DFT results

| Formula | Space group | System | Functional | Result | expt. |
|---|---|---|---|---|---|
| P-Ti3AlC | - | - | PBEsol | length of lattice vector a 4.141 Å; theoretical density 4.271 g/cm^3; ⟨d_NN⟩ 2.242 Å | a = 4.156 Å (perovskite) |
| Ge2 O8 Ti1 Zr1 | P2, #3 | +1.5% equibiaxial strain in (001) | r2SCAN | length of lattice vector a 5.449 Å; lattice constant b 5.468 Å; c lattice constant 5.462 Å; theoretical density 4.846 g/cm^3; ⟨d_NN⟩ 1.928 Å; minimum first-shell distance around Ge 1.891 Å | - |